Calculated properties

rhombohedral BaZn(SeO4)2 (space group R-3, #148), holes by r2SCAN + spin-orbit coupling (remark: The holes are so heavy that they may hop rather than move in bands, which the calculation assumes) => highest power factor over relaxation time (300 K) 22 ×10¹⁰ W/(m K² s), highest power factor over relaxation time (600 K) 23 ×10¹⁰ W/(m K² s), highest power factor over relaxation time (900 K) 22 ×10¹⁰ W/(m K² s)
monoclinic Na2Hf2O5 (space group C2/m, #12), +0.75% uniaxial strain along [100] by HSE => theoretical smallest direct gap 5.052 eV
NaSrFeF6 (space group P212121) by r2SCAN+U => rms displacement along one axis at 298 K (Na) 0.123 Å, rms displacement along one axis at 298 K (Sr) 0.109 Å, rms displacement along one axis at 298 K (Fe) 0.105 Å, rms displacement along one axis at 298 K (F) 0.148 Å
hexagonal YPtIn (space group P-62m, #189) by r²SCAN => bulk modulus 110 GPa
tetragonal Sc4Ag3Sn (space group P4/mmm, #123) by r²SCAN => interband ε2 (0.5 eV) 64, interband ε2 (0.75 eV) 24, interband ε2 (1 eV) 19, interband ε2 (1.25 eV) 20, interband ε2 (1.5 eV) 15, interband ε2 (2 eV) 12
trigonal Tl3SrCd2F9 (space group P-3m1, #164) by r2SCAN shifted to the HSE06 gap => refractive index at long wavelengths 1.70, electronic permittivity 2.90, refractive index at 589 nm 1.73, birefringence at long wavelengths 0.000, birefringence at 589 nm 0.001, Abbe number 34
tetragonal Zr2O(001) slab (space group P42/mnm, #136), 9.8 Å film by r2SCAN+D3(BJ)-ATM => surface energy 2.08 J/m2
Pd3Sb (space group Pmmn) by r²SCAN (remark: elastically unstable) => elastic constant (C44) 25.7 GPa, elastic constant (C55) -23.1 GPa, elastic constant (C66) 35.8 GPa
triclinic SrCo(PO4)2 (space group P-1, #2) by r2SCAN+U => mean spins with what they induce (Co) 3 μB
Ta6Zn7 (space group R-3m) by r²SCAN => width of hyperbolic range 0.00 eV, mean interband ε2 from 800 to 2500 nm 45
tetragonal CaZn3O4 (space group P-4m2, #115) by BLYP => mean electron effective mass 0.25 m_e
cubic caesium (Cs) (space group Im-3m, #229) by optB88-vdW (remark: from a calculation that gave no moduli) => elastic constant C44 1.5 GPa, elastic constant C66 1.5 GPa; vs lab value: C44 = 1.48 GPa (bcc, single crystal, 78 K)